Simulation summary

beta-BaZrF$_{6}$; r²SCAN; cell volume (32 atoms): 479.7 Å³
BaIn$_{2}$O$_{4}$ (Pnma); r²SCAN; cell volume: 397.6 Å³; number of formula units Z: 4
Y$_{2}$Hf$_{2}$N$_{3}$ (C2/m); r2SCAN+rVV10; cell volume: 210.3 Å³; number of atoms in the cell: 14
Mg$_{3}$CdHfO$_{6}$ (R3m); r²SCAN; cell volume (hexagonal axes): 433.8 Å³; number of formula units Z: 3; volume per atom: 13.14 Å³